Calculated properties

| crystal | symmetry | functional | conventional cell volume [Å³] | number of formula units Z | volume per atom [Å³] |
|---|---|---|---|---|---|
| tetragonal CaDyTe<sub>2</sub> | P4/mmm | r2SCAN meta-GGA | 120.7 | 1 | 30.17 |